With DFT (r2SCAN), we obtain for wurtzite BAs a volume of the unit cell of 54.78 Å³, a number of formula units Z of 2 and a volume per atom of 13.70 Å³. With r2SCAN+rVV10, we obtain for Cs$_2$La$_{10}$Co$_2$I$_{17}$ [C2/m] a cell volume V (Z = 2) of 2561 Å³ and a volume per atom of 41.31 Å³. With DFT (r2SCAN), we obtain for SnGeSi$_2$O$_8$ [Immm] a unit cell volume (24 atoms) of 221.6 Å³. Calculations on Rb2SeSO5 [P1] with DFT (LDA) yield a cell volume of 173.4 Å³ and a number of atoms in the cell of 9. Calculations on MgMnSi [P4/nmm] with r2SCAN+rVV10 yield a volume of the conventional unit cell of 93.55 Å³ and a number of formula units Z of 2. With TM, we obtain for ScGa$_5$B$_2$N$_8$ [P3m1] (remark: doubtful: the cell isn't fully relaxed) a unit cell volume of 167.1 Å³ and a number of formula units Z of 1. Calculations on CdGeNAs [P3m1] with RPBE yield a volume of the conventional unit cell (4 atoms) of 84.02 Å³. With RPBE, we obtain for YNi$_2$B$_2$C [I4/mmm] a volume of the conventional unit cell of 133.9 Å³ and a number of formula units Z of 2. With DFT-PBEsol, we obtain for hexagonal ZrO a unit cell volume of 75.51 Å³ and a number of formula units Z of 3. Calculations on WP [P$\bar{6}$m2] with DFT-PBE yield a conventional cell volume of 29.28 Å³, a number of atoms in the cell of 2 and a volume per atom of 14.64 Å³. With DFT (r2SCAN), we obtain for CoPt$_4$CuAl$_2$ [I4/mmm] a unit-cell volume of 220.5 Å³ and a number of formula units Z of 2. With DFT (r2SCAN), we obtain for La$_3$Cu$_{11}$ [Immm] a unit-cell volume of 471.2 Å³ and a number of formula units Z of 2.